Within PBE0, the chlorine-vacancy pair ($\mathrm{Cl_{O}}$–$\mathrm{Va_{Zr}}$) in monoclinic zirconium oxide (remark: Cl_O–v_Zr(+1) can rearrange into a lower defect; the host may rearrange around Cl_O–v_Zr(+1); Cl_O–v_Zr can rearrange into a lower defect; the host may rearrange around v_Zr(0); v_Zr can rearrange into a lower defect) is found to have an association energy ($\mathrm{Cl_{O}}^{•}$ + $\mathrm{Va_{Zr}}^{×}$ ⇌ ($\mathrm{Cl_{O}}$–$\mathrm{Va_{Zr}}$)$^{•}$, energy released on pairing) of 2.00 eV.

Within HSE06, the barium-tantalum pair ($\mathrm{Ba_{Hf}}$–$\mathrm{Ta_{Hf}}$) in monoclinic hafnium dioxide in No. 14 (remark: the host may rearrange around Ba_Hf(0)) is found to have an association energy (neutral pair from neutral constituents, energy released on pairing) of 3.40 eV.

Within HSE06, a vacancy of Al next to interstitial H in α-Al2O3 in R-3c (remark: v_Al can rearrange into a lower defect) is found to have an association energy (E$_F$ = E$_v$ + E$_g$/2, energy released on pairing) of 2.72 eV and an association energy (neutral pair from neutral constituents, energy released on pairing) of 6.85 eV.

Within r²SCAN, F on O's site next to a vacancy of Zr in HfZrO4 in Pc (an ordered alloy) (remark: F_O–v_Zr can rearrange into a lower defect; v_Zr can rearrange into a lower defect) is found to have an association energy ($\mathrm{F_{O}}^{•}$ + $\mathrm{Va_{Zr}}$′′ ⇌ ($\mathrm{F_{O}}$–$\mathrm{Va_{Zr}}$)′, energy released on pairing) of 1.05 eV and an association energy ($\mathrm{F_{O}}^{•}$ + $\mathrm{Va_{Zr}}$′′′′ ⇌ ($\mathrm{F_{O}}$–$\mathrm{Va_{Zr}}$)′′′, energy released on pairing) of 1.55 eV.

C on N's site next to Hf on Si's site in beta-Si3N4 in P63/m was studied in r²SCAN (remark: some electrons of C_N–Hf_Si(-2) may be the host's own), where its association energy ($\mathrm{C_{N}}$′ + $\mathrm{Hf_{Si}}$′ ⇌ ($\mathrm{C_{N}}$–$\mathrm{Hf_{Si}}$)′′, energy released on pairing) equals -0.89 eV.

Within HSE06, a vacancy of B next to a vacancy of N in h-BN in P63/mmc (remark: the host may rearrange around v_B–v_N(-2); v_B can rearrange into a lower defect) is found to have an association energy ($\mathrm{Va_{B}}$′′ + $\mathrm{Va_{N}}^{×}$ ⇌ ($\mathrm{Va_{B}}$–$\mathrm{Va_{N}}$)′′, energy released on pairing) of 5.76 eV.

The aluminum-arsenic pair ($\mathrm{Al_{Ga}}$–$\mathrm{As_{N}}$) in wurtzite gallium mononitride was studied in HSE06, where its association energy (p-type limit, E$_F$ = E$_v$, energy released on pairing) equals -0.14 eV, its association energy (E$_F$ = E$_v$ + E$_g$/2, energy released on pairing) equals -0.22 eV, its association energy (n-type limit, E$_F$ = E$_c$, energy released on pairing) equals -0.22 eV and its association energy (neutral pair from neutral constituents, energy released on pairing) equals -0.22 eV.

The carbon-potassium pair ($\mathrm{C_{O}}$–$\mathrm{K_{i}}$) in alpha-quartz silicon(IV) oxide in No. 154 was studied in PBE0 (remark: C_O–K_i(+3) may not be converged; the host may rearrange around C_O–K_i(+3)), where its association energy ($\mathrm{C_{O}}^{••}$ + $\mathrm{K_{i}}^{•}$ ⇌ ($\mathrm{C_{O}}$–$\mathrm{K_{i}}$)$^{•••}$, energy released on pairing) equals -1.12 eV.

Within PBE0, F on O's site next to Hf on Ga's site in beta-Ga2O3 in C2/m is found to have an association energy ($\mathrm{F_{O}}^{•}$ + $\mathrm{Hf_{Ga}}^{•}$ ⇌ ($\mathrm{F_{O}}$–$\mathrm{Hf_{Ga}}$)$^{••}$, energy released on pairing) of -0.64 eV.

Within r²SCAN, the nitrogen-vacancy pair ($\mathrm{N_{O}}$–$\mathrm{Va_{Zn}}$) in indium gallium zinc oxide (InGaZnO$_4$) in No. 10 (long-range-ordered alloy) (remark: N_O–v_Zn(+3) can rearrange into a lower defect; the host may rearrange around N_O–v_Zn(+3); N_O–v_Zn can rearrange into a lower defect; N_O(+4) may not be converged) is found to have an association energy ($\mathrm{N_{O}}^{••••}$ + $\mathrm{Va_{Zn}}$′ ⇌ ($\mathrm{N_{O}}$–$\mathrm{Va_{Zn}}$)$^{•••}$, energy released on pairing) of 4.82 eV.

Within r²SCAN, the germanium-silicon pair ($\mathrm{Ge_{Si}}$–$\mathrm{Si_{C}}$) in 4H-carborundum in No. 186 (remark: Ge_Si–Si_C(+1) can rearrange into a lower defect) is found to have an association energy ($\mathrm{Ge_{Si}}^{×}$ + $\mathrm{Si_{C}}^{•}$ ⇌ ($\mathrm{Ge_{Si}}$–$\mathrm{Si_{C}}$)$^{•}$, energy released on pairing) of 0.12 eV.

Within HSE06, the germanium-scandium pair ($\mathrm{Ge_{Al}}$–$\mathrm{Sc_{Al}}$) in wurtzite aluminium nitride (remark: some electrons of Ge_Al–Sc_Al(-2) may be the host's own) is found to have an association energy ($\mathrm{Ge_{Al}}$′ + $\mathrm{Sc_{Al}}^{×}$ + e⁻ ⇌ ($\mathrm{Ge_{Al}}$–$\mathrm{Sc_{Al}}$)′′, energy released on pairing) of 0.34 eV.